Calculated properties

At the rVV10 level, InSbSe4 [P1, no. 1] (remark: doubtful: the cells may differ in a second way, such as a distortion that only some of them made, so their differences needn't come from the stated change) shows an energy relative to the P2/m ordering of -12.69 meV/atom.